Calculated properties

Fe3Co4Ni2Ge3 (space group P-3m1) | DFT (LDA) (remark: another spin order may be lower) | magnetic moment: 13.11 μB/formula unit
Si$_{28}$C$_{3}$N (space group I-43m) | B3LYP | magnetic moment: 0.00 μB/formula unit
GdBC (space group P-6m2) | DFT-PBE | magnetic moment: 0.00 μB/formula unit
MnVAsSb (space group P3m1) | DFT-PBEsol (remark: another spin order may be lower) | magnetic moment: 3.53 μB/formula unit
vanadium(II) oxide (space group R-3m) | mBJ | magnetic moment: 0.00 μB/formula unit
MgAl$_{3}$SiN$_{5}$ (space group P2$_{1}$) | r2SCAN+rVV10 | magnetic moment: 0.00 μB/formula unit
Sc$_{2}$Te (space group Pnma) | DFT-r2SCAN | magnetic moment: 0.00 μB/formula unit
Li16Cu5Ge5Te3 (space group R3m) | DFT-r2SCAN | magnetic moment: 0.00 μB/formula unit